Crystal & Symmetry & Method & Remark & Result \\
\hline
TaPt & P4/mmm & DFT (r2SCAN) & - & volume of the unit cell (Z = 1) 32.26 Å³ \\
monoclinic Si$_{8}$TaW$_{3}$ & C2/m, monoclinic & DFT (PBE) & - & volume of the unit cell 334.4 Å³; number of atoms in the cell 24 \\
PbSe & P63/mmc & DFT (PBEsol) & - & volume of the unit cell 115.0 Å³; number of atoms in the cell 4 \\
tetragonal ordered Ga$_{2}$CS$_{0.5}$Se$_{0.5}$ & I$\bar{4}$, tetragonal & optB88-vdW & - & volume of the unit cell (16 atoms) 269.3 Å³ \\
hexagonal In$_{3}$NiPt$_{2}$Sc$_{3}$ & P$\bar{6}$2m, hexagonal & DFT (r2SCAN) & - & volume of the unit cell (9 atoms) 167.7 Å³; volume per atom 18.63 Å³ \\
monoclinic HgMn$_{3}$S$_{2}$Te$_{2}$ & Cm, monoclinic & DFT (PBEsol) & - & volume of the unit cell (Z = 4) 779.6 Å³ \\
monoclinic Au$_{2}$BaO$_{4}$Pb & C2/m, monoclinic & DFT (PBE) & - & volume of the unit cell 323.6 Å³; number of atoms in the cell 16; volume per atom 20.22 Å³ \\
tetragonal CuV & P4/mmm, tetragonal & DFT (r2SCAN) & - & volume of the unit cell 24.49 Å³; number of atoms in the cell 2 \\
BaSrScNbO6 & Cm & DFT (r2SCAN) & - & volume of the unit cell 271.6 Å³; number of atoms in the cell 20 \\
orthorhombic Al$_{2}$GaIn$_{3}$Sb$_{6}$ & Pmm2, orthorhombic & DFT (PBEsol) & - & volume of the unit cell (Z = 1) 379.8 Å³ \\
monoclinic CuMn$_{2}$O$_{6}$Sr & C2/m, monoclinic & DFT (PBE) & - & volume of the unit cell 264.0 Å³; number of formula units Z 2 \\
orthorhombic Bi$_{4}$Pd$_{4}$Zr$_{3}$ & Amm2, orthorhombic & r²SCAN+rVV10 & - & volume of the unit cell (22 atoms) 528.0 Å³; volume per atom 24.00 Å³ \\
MnInSi & Pmmm & PET-OMat-S (machine-learned potential) & - & volume of the unit cell (Z = 2) 107.3 Å³; volume per atom 17.89 Å³ \\
face-centered cubic Pt & - & DFT (PBEsol) & - & volume of the unit cell 60.06 Å³; number of atoms in the cell 4 \\
tetragonal LuMnNO & P4/mmm, tetragonal & r²SCAN+rVV10 & not the ground state & volume of the unit cell 48.25 Å³; number of atoms in the cell 4 \\
hexagonal Co$_{17}$Lu$_{2}$ & P6$_{3}$/mmc, hexagonal & DFT (r2SCAN) & - & volume of the unit cell (Z = 2) 467.4 Å³; volume per atom 12.30 Å³ \\